{"formula": "V3PtC", "sg": "Pm-3m", "xc": "DFT (r2SCAN)", "Fermi-level density of states [per eV per atom]": 0.57}